Ti2GaC (0001)/AlN (10-10) interface, fit 4 / r2SCAN+rVV10 / shortest distance across 2.09 Å / interface dipole 1.13 eV
Os (0001)/Ge (111) interface, fit 2 / r2SCAN+rVV10 / shortest distance across 2.46 Å / interface dipole 0.581 eV
Mg (0001)/K2O (111) interface / r2SCAN+rVV10 / shortest distance across 3.74 Å / interface dipole 1.78 eV
Pm-3n W(111) on Fm-3m Mg2Sn(111) / r2SCAN+rVV10 / shortest distance across 2.66 Å / interface dipole 1.05 eV
Cm B4C(010) on P-3m1 Nd2O2S(01-11) / r2SCAN+rVV10 / shortest distance across 1.36 Å
In (001)/BaAu2O4 (100) interface / r2SCAN+rVV10 / shortest distance across 2.20 Å / interface dipole 0.00 eV
YB2 (10-10)/Sr2Sn (001) interface / r2SCAN+rVV10 / shortest distance across 2.31 Å / interface dipole 2.19 eV
Pmmn Cu3Sn(001) on Pa-3 PtP2(100) / r2SCAN+rVV10 / shortest distance across 2.22 Å / interface dipole -0.707 eV
Pt (100)/PbSe (100) interface / r2SCAN+rVV10 / shortest distance across 2.48 Å / interface dipole 1.76 eV
WSi2 (001)/Sr3BiN (100) interface / r2SCAN+rVV10 / shortest distance across 1.65 Å / interface dipole 2.40 eV
InP (100)/BaO2 (001) interface / r2SCAN+rVV10 / shortest distance across 1.56 Å
Sn (100)/NbAs (001) interface / r2SCAN+rVV10 / shortest distance across 2.78 Å